BaSr2F8 (space group Cm) by r2SCAN → net magnetic moment 2.00 μB per formula unit
Al2EuCl8 (space group P2/c) by r2SCAN+rVV10 → total spin moment 7.00 μB/formula unit